DFT results

We ran HSEsol on Mg2CdSe3 [Cc] and found that its average volume per atom is 26.5 Å^3/atom.

We ran r2SCAN with HSE06 band edges on a H<sub>i</sub> center in YAB (YAl<sub>3</sub>(BO<sub>3</sub>)<sub>4</sub>) [R32] and found that its (+/-) defect level above the top of the valence band is 4.14 eV and its (+/-) defect level below the bottom of the conduction band is 3.23 eV.

We ran r2SCAN+U on orthorhombic Mg<sub>2</sub>TiO<sub>2</sub>(BO<sub>3</sub>) [Pbam] and found that its E<sub>hull</sub> is 0.0 meV per atom and its mass per unit volume is 3.54 g/cm^3.

When the monoclinic LiMg<sub>3</sub>Ga<sub>3</sub>(010) surface [C2/m] is calculated with DFT-r2SCAN, the γ<sub>surf</sub> is 0.73 J/m^2.

We ran DFT-HSE06 on monoclinic Na<sub>4</sub>MoO<sub>5</sub> [P2<sub>1</sub>/c] and found that its calculated band-gap energy is 4.27 eV.

We ran DFT (LDA) on Cs3KI4 [Cmmm] and found that its ΔH<sub>f</sub> is -2.06 eV/atom.

When rhombohedral Sr<sub>6</sub>HoSc(BO<sub>3</sub>)<sub>6</sub> [R-3] (at 600 K) is calculated with DFT-r2SCAN, the 50% thermal conductivity accumulation frequency at 100 nm grain size is 52 cm^-1 and the 90% thermal conductivity accumulation frequency at 100 nm grain size is 256 cm^-1.

We ran DFT-r2SCAN on tetragonal Ti<sub>3</sub>Cu<sub>4</sub>Zn [P4/mmm] and found that its shortest Cu–Zn bond length is 2.56 Å and its shortest Ti–Cu bond length is 2.56 Å.